InGaPSb in P3m1, Ge substituting for Ga, 11.1% Ge | r²SCAN | cell parameter a 4.264 Å | lattice parameter c 6.974 Å | ⟨d_NN⟩ (dopant site, 4-fold coordination) 2.598 Å | change in cell volume per atom 0.822 %
TmSnGe in Cmcm | r²SCAN | product of resistivity and electron mean free path along the least favourable axis 24.8 ×10⁻¹⁶ Ω m²
orthorhombic BaSr₂ZnO₄ in Cmcm, no. 63 | r²SCAN shifted to the HSE06 gap | refractive index at 589 nm for light polarized along a 1.94 | b-axis refractive index at 589 nm 1.93 | refractive index for 589 nm light polarised parallel to the c-axis 1.90
TaC (100) (Fm-3m) grown on LaMg₂ (100) (Fd-3m) | r²SCAN+rVV10 | interface separation energy 2.03 J/m2 | shortest nearest-neighbour distance across the interface 2.21 Å | contact potential 0.11 eV
Mn6InGaC2 in Fm-3m, -2% uniaxial strain along [001] | PBEsol+SOC | density of states N(E) averaged over approximately E_F ± 0.2 eV 1.210 states/eV per atom | largest single-site spin moment (m_max) 2.490 Bohr magnetons | maximum magnitude of the site-projected orbital moment 0.046 Bohr magnetons
orthorhombic Pt₂FeCo in Imm2, no. 44 | LDA | element-resolved orbital moment for the most magnetic element 0.040 Bohr magnetons
orthorhombic lead bismuth oxyiodide (PbBiO₂I) in Cmcm, no. 63 | r²SCAN | average volume per atom 22.9 A^3/atom
LaScCu2 in R-3m | r²SCAN | unscreened intraband plasma energy 2.69 eV | lowest-energy plasmon 11.83 eV | −ε_1/ε_2 at 633 nm 0.31 | solar absorptivity of the opaque material 43 % | luminous transmittance of a 10 nm thick film 30 % | width of the energy range where the principal components of Re ε differ in sign 0.00 eV
orthorhombic SrAu₅Ga₂ in Immm, no. 71 | r²SCAN | DOS at E_F 0.36 per eV per atom
tetragonal europium hydride chloride (EuHCl) in P4/nmm, no. 129, evaluated at temperature T = 300 K | r²SCAN | 50% thermal conductivity accumulation frequency 59 cm⁻¹ | 90% thermal conductivity accumulation frequency 110 cm⁻¹
NaZn13-type LaCo₁₃ | r²SCAN (remark: elastically unstable) | 11 component of the elastic stiffness tensor in Voigt notation 249 GPa | 12 component of the elastic stiffness tensor in Voigt notation 147 GPa | 44 component of the elastic stiffness tensor in Voigt notation -5.4 GPa
rhombohedral CsLaO₂ in R3m, no. 160 | PET-MAD-S 1.6 (machine-learned potential) | min. optical phonon freq. at Γ (imag. as negative) 36.83 cm⁻¹
I4/mmm In(110) on Pm-3m HoMg(100) | r²SCAN+rVV10 | interface separation energy 2.35 J/m2 | shortest nearest-neighbour distance across the interface 3.04 Å | contact potential 1.05 eV
tetragonal Sc₂Pt₉Ge in P4/mmm, no. 123 | r²SCAN | zz component of the Sc electric-field-gradient tensor in its principal axis system 0.12 ×10²¹ V/m² | asymmetry parameter η of the Sc EFG tensor 0.00 | Sc quadrupolar coupling magnitude 0.614 MHz | maximum scandium nuclear quadrupole resonance (NQR) frequency 0.132 MHz | zz component of the Ge electric-field-gradient tensor in its principal axis system 0.29 ×10²¹ V/m² | asymmetry parameter η of the Ge EFG tensor 0.00
orthorhombic NH₄ZrSnF₇ in Pmna, no. 53 | r²SCAN | density ρ 3.78 g/cm3
orthorhombic BaGe₅ in Imma, no. 74 | r²SCAN (remark: elastically unstable) | 44 component of the elastic stiffness tensor in Voigt notation 17.4 GPa | 55 component of the elastic stiffness tensor in Voigt notation -2.2 GPa | 66 component of the elastic stiffness tensor in Voigt notation 35.3 GPa